First-principles data

Within r²SCAN with HSE06 band edges, scandium monosilicide/cadmium telluride (001) (remark: this method failed a lab check: a barrier's change between two contacts on one III–V crystal; this method failed a lab check: a barrier's change between two nitrides or other such compounds on Si or Ge) is found to have an n-type barrier height of 0.219 eV and a p-type barrier height of 1.02 eV.

Within r²SCAN+DMFT at 600 K with a fixed double counting, Mn5Ge [Cmmm] is found to have a magnetic-ion contribution to the states at the poorer edge of the DMFT gap (0 if there is no gap or a wide band sets it) of 0.00 % and a mean persistent Mn moment (DMFT) of 2.76 μB.

Ti6Ga2C [P4/mmm] (+2% [001] uniaxial strain, lateral dimensions fixed) was studied in HSE, where its density of electronic states g(E) within roughly 0.2 eV on either side of the Fermi level equals 0.647 states/eV per atom, its E(ε) − E(0) equals 3.900 meV per atom and its uniaxial stress (+ tensile, − compressive) equals 4.096 GPa.

Within r²SCAN, ZnGa2SeS3 [P1] is found to have a powder d_eff of 16.9 pm/V, a largest nonlinear optical coefficient d with fundamental and second harmonic polarised in the same direction of 24.9 pm/V and a Miller's rule coefficient Δ of 0.153 pm/V.